Task: estimate the evGW0 from r2SCAN result for barium zinc oxide (BaZnO2) (P3121).
Answer: least direct gap by evGW0 4.73 eV

Q: What does evGW0 from r2SCAN give for α-niobium(IV) oxide (I41/a)?
A: The least direct gap by evGW0 is 1.50 eV.